r2SCAN predicts that Ca2LaInSi (I4mm, tetragonal) has a mass density of 4.048 g cm⁻³, a mean nearest-neighbour distance of 2.959 Å, an a of 4.671 Å, a unit-cell parameter c of 13.61 Å and an average distance from the Ca site to its 8 nearest neighbors of 3.222 Å. r2SCAN+rVV10 predicts that RbLuHgS3 (Cmcm) has an electron band mass of 0.38 m_e.